Simulation summary

## tetragonal NaCuTe (sodium copper telluride) (P4/nmm)
r2SCAN shifted to the HSE06 gap results
theoretical onset above band gap: 0.07 eV
onset of direct absorption at 10 per μm: 2.58 eV
direct absorption at 589 nm: 2.5 per μm
efficiency of an ideal solar cell 0.5 μm thick by direct absorption: 25.5 %

## orthorhombic La$_2$Mg$_4$NiPt intermetallic (Amm2)
r²SCAN results
nearest neighbours (Mg–Ni): 2.75 Å
nearest neighbours (Mg–Pt): 2.80 Å
nearest neighbours (La–Ni): 2.85 Å
nearest neighbours (La–Pt): 2.94 Å

## trigonal Zr$_2$HfSiC$_4$ (P3m1), +1.5% (11$\bar{2}$0) biaxial strain
GGA-PBEsol results
lowest optical phonon at the zone centre (negative if imaginary): 40.57 cm⁻¹

## Li3Np2TiS6 (C2/m)
r²SCAN results
nearest neighbours (Ti–S): 2.51 Å
nearest neighbours (Li–S): 2.57 Å
nearest neighbours (Np–S): 2.76 Å